First-principles data

příbramite (CuSbSe$_2$); r2SCAN+rVV10 and r2SCAN; electron–LO-phonon coupling constant α$_e$: 0.603; conduction-band polaron binding energy: 9.0 meV; electron polaron mass: 0.53 mₑ; Frohlich coupling strength for holes: 1.04; hole polaron stabilization energy: 16 meV; m$_{pol}$ (holes): 1.5 mₑ
a-Sb$_{30}$Se$_{58}$Te$_{12}$; r2SCAN+rVV10 (remark: a learned potential made the glass); volumetric mass density: 5.244 g/cm³; E-modulus: 19.3 GPa; bond length averaged over all bonds: 2.642 Å; energy of formation ΔE$_f$: -0.113 eV atom⁻¹
Ga$_2$CaBaSi$_2$ (space group P6$_3$/mmc, #194); DFT (r2SCAN); resistivity–mean free path product along the worst axis: 34.0 ×10⁻¹⁶ Ω m²
Na4CdO3 (space group Cc); hybrid DFT (HSE06); computed energy gap: 2.36 eV